DFT results

## RhO2 (P42/mnm)
DFT-r2SCAN results
cell volume: 62.40 Å³
number of atoms in the cell: 6

## NbMnCoTl (F-43m, #216)
SevenNet-l3i5 (machine-learned potential) results
remark: not the ground state
cell volume: 241.6 Å³
number of atoms in the cell: 16

## AgGa (R-3m, #166)
DFT-PBEsol results
cell volume (hexagonal axes, 6 atoms): 99.54 Å³
volume per atom: 16.59 Å³

## zinc-blende GaP (F-43m)
PBE+D3(BJ) results
cell volume: 161.5 Å³
number of atoms in the cell: 8
volume per atom: 20.18 Å³